Simulation summary

r²SCAN predicts that Ba8Bi4O17 [No. 8] (remark: has imaginary modes) has an electronic permittivity of 4.99, a refractive index of 2.23, a birefringence of 0.104, a reflectance below the gap of 0.146, an electronic polarisability of 71.3 Å³ per formula unit and a highest polar longitudinal frequency of 628 cm-1.

r2SCAN+U+rVV10 predicts that Cs2HgMoCl6 [No. 166] has a sizes of spin moments (with spin-orbit coupling, Hg) of 0.31 μB.

r2SCAN+rVV10 gives Na3AsSe3 [P213] a bulk modulus of 23 GPa.

r2SCAN+rVV10 shifted to the HSE06 gap gives C7H7ClN2 [P-1] a refractive index at long wavelengths of 1.80, an electronic permittivity of 3.24, a refractive index at 589 nm of 1.85, a birefringence at long wavelengths of 0.456, a birefringence at 589 nm of 0.514 and a Abbe number of 22.